Computed values

## SiC in P6̄m2, no. 187
r²SCAN+rVV10 results
cell volume: 56.05 Å³
number of formula units Z: 2

## Ta3Mo in Imma
r2SCAN results
unit cell volume: 277.7 Å³
number of formula units Z: 4

## rhombohedral perovskite KNbO₃
PBEsol results
cell volume (hexagonal axes, Z = 3): 192.5 Å³
volume per atom: 12.83 Å³

## AlBNP in Pmc2₁, no. 26
PBEsol results
unit-cell volume (8 atoms): 92.13 Å³